Compound; Symmetry; Functional; Reflectance dip wavelength [nm]; dip reflectance [%]
Ru2CoLa2; Immm; r2SCAN meta-GGA; 530; 55
Ag4PdLa5; P4/mmm; r2SCAN meta-GGA; 610; 43
LaRh2Sn2; I4/mmm; r2SCAN meta-GGA; 460; 38
In3Au3Ba; Pmmn; r2SCAN meta-GGA; 550; 57
Sc4SbN3; P6_3/mmc; r2SCAN meta-GGA; 430; 20
ZrH2Cl3; P63/mmc; r²SCAN+rVV10; 470; 6
GaSrTeO5; C2/c; r2SCAN meta-GGA; 670; 7
La2SI2; R-3m; r²SCAN+rVV10; 510; 10
ZnNi4La2Sb3; P-4m2; r2SCAN meta-GGA; 390; 35
Ag2AsS2; C2/m; r2SCAN meta-GGA; 560; 21
AlTiNi2; Fm-3m; r2SCAN meta-GGA; 460; 43
GaRhCa2; R3m; r²SCAN+rVV10; 540; 47
V3Mo2Al; P4/mmm; r2SCAN meta-GGA; 430; 54
Al2Ag4MgSr; R-3m; r2SCAN meta-GGA; 490; 51
Sn3PdSr; I4mm; r2SCAN meta-GGA; 750; 52
TiPd2Zn; I4/mmm; r2SCAN meta-GGA; 440; 45